Computed values

the Mn-Os compound Mn2Os7 (space group P-3m1) was studied in r²SCAN, where its unit cell volume equals 124.5 Å³, its number of formula units Z equals 1 and its volume per atom equals 13.83 Å³.

InGaAlSbP4 (space group Pm) was studied in PET-OMat-S (machine-learned potential), where its volume of the unit cell equals 193.1 Å³ and its number of atoms in the cell equals 8.